First-principles data

* ordered ZnSe₀.₅S₀.₅ (space group P4̄m2), 1 + 1 superlattice: DFT (r2SCAN) density 4.756 g/cm³, mean distance to the nearest neighbour 2.373 Å, lattice constant a 3.909 Å, lattice constant c 5.526 Å, mean distance from S to its 4 nearest neighbours 2.353 Å, mean distance from Se to its 4 nearest neighbours 2.435 Å
* Al₅O₉B (space group Cmc2₁): DFT (r2SCAN) density 2.94 g/cm³, energy above competing phases -2 meV/atom, cohesive energy 6.51 eV/atom [expt.: density = 2.92 g/cm³ (ceramic, 99% dense)]